Simulation summary

When HfTi5Sb2 (P-4m2, #115) is calculated with DFT-PBE, the magnetic moment is 0.00 μB/formula unit. We ran DFT (r2SCAN) on GeSi2 (R-3m, #166) and found that its magnetic moment is 0.00 μB/formula unit. We ran optB88-vdW on D022 VPt3 (I4/mmm, #139) (remark: other calculations of this phase find no net moment) and found that its magnetic moment is 0.60 μB/formula unit. When MnSn4 (Fmmm) is calculated with LDA+SOC, the magnetic moment is 0.00 μB/formula unit. We ran DFT-PBE on SrPdZn (Pnma) and found that its magnetic moment is 0.00 μB/formula unit. We ran TPSS on K2HfRuO6 (Fm-3m, #225) (remark: another spin order may be lower) and found that its magnetic moment is 1.23 μB/formula unit. We ran DFT (r2SCAN) on Zr3Ti2Bi3 (P63/mcm, #193) and found that its magnetic moment is 1.10 μB/formula unit. When Li3Mn3Sn2 (P-3m1) is calculated with DFT (r2SCAN), the magnetic moment is 0.00 μB/formula unit. When Na2ZnTiO4 (C2221, #20) is calculated with hybrid DFT (HSE06), the magnetic moment is 0.00 μB/formula unit. We ran DFT (r2SCAN) on EuCd2P2 (P-3m1, #164) (remark: the magnetic order is undecided) and found that its magnetic moment is 7.0 μB/formula unit. When Cu2GeTe2S (Imm2, #44) is calculated with DFT (r2SCAN), the magnetic moment is 0.00 μB/formula unit. When Fe2S3 (P21/m) is calculated with BLYP (remark: doubtful: the result may owe much to the strain of another method's geometry), the magnetic moment is 0.41 μB/formula unit. When Fe2TiCl6 (C2/m, #12) is calculated with r2SCAN+U+rVV10, the magnetic moment is 0.00 μB/formula unit. When Mn4TiN5 (I4/mmm, #139) is calculated with DFT (r2SCAN), the magnetic moment is 0.00 μB/formula unit. We ran r2SCAN+rVV10 on Y2Br5 (P21/m, #11) and found that its magnetic moment is 0.00 μB/formula unit. When Ir10CoNi (I4/mmm) is calculated with LAK (remark: another spin order may be lower), the magnetic moment is 4.17 μB/formula unit. We ran HSE12 on CaCdMn8As4 (P2/m, #10) (remark: another spin order may be lower) and found that its magnetic moment is 33.95 μB/formula unit. We ran r2SCANh on CuGaSi2AsP3 (P1, #1) and found that its magnetic moment is 0.00 μB/formula unit. When Fe2PtPd9 (P4/mmm, #123) is calculated with DFT (LDA) (remark: another spin order may be lower), the magnetic moment is 8.95 μB/formula unit. We ran DFT (r2SCAN) on Rb2CoTe2O6 (C2/m, #12) and found that its magnetic moment is 0.00 μB/formula unit. We ran r2SCAN+rVV10 on RbCeTeSe (R3m, #160) and found that its magnetic moment is 0.00 μB/formula unit. When BaTiF6 (R-3) is calculated with DFT (r2SCAN), the magnetic moment is 0.00 μB/formula unit. We ran PBE+D3(BJ) on HfVSe4 (P2/m) and found that its magnetic moment is 1.14 μB/formula unit. We ran r2SCAN+rVV10 on PbSn3 (P-4m2, #115) and found that its magnetic moment is 0.00 μB/formula unit. When Na2LiSrCa2Mg3Sb2PTe3 (Cm, #8) is calculated with r2SCANh, the magnetic moment is 0.00 μB/formula unit. When FeCo3 (P4/mmm, #123) is calculated with DFT (r2SCAN), the magnetic moment is 8.6 μB/formula unit. We ran DFT (r2SCAN) on Zr3TlC2Sb (P3m1, #156) and found that its magnetic moment is 0.00 μB/formula unit. When dysprosium aluminate (R-3c, #167) is calculated with DFT-PBEsol (remark: other calculations of this phase find no net moment), the magnetic moment is 5.0 μB/formula unit. We ran DFT (r2SCAN) on NiTi4V7O28 (R3, #146) (remark: the magnetic order is undecided) and found that its magnetic moment is 5.00 μB/formula unit. We ran r2SCAN+U on BiCoSbO6 (P42nm, #102) and found that its magnetic moment is 0.00 μB/formula unit. When Li4Zn2GaAl (P-4m2) is calculated with DFT (r2SCAN), the magnetic moment is 0.00 μB/formula unit. We ran r2SCAN+U on CuMnF6 (P-1, #2) (remark: the magnetic order is undecided) and found that its magnetic moment is 0.00 μB/formula unit.